Calculated properties

At the r²SCAN level, H_i in dicobalt silicide (Co2Si) [Pnma] shows an E_b of one added H atom of -0.58 eV, a relaxation volume of one H interstitial of 2.3 Å^3, a change in total magnetic moment of the cell on adding one H atom of -0.36 Bohr magnetons and a total moment difference M_tot(host) − M_tot(host + one H atom) of 0.36 Bohr magnetons.
According to r2SCAN+rVV10, BaSrMgP2 [Cmc2_1] has a valence-band separation E_v1 − E_v2 of 0.09 eV.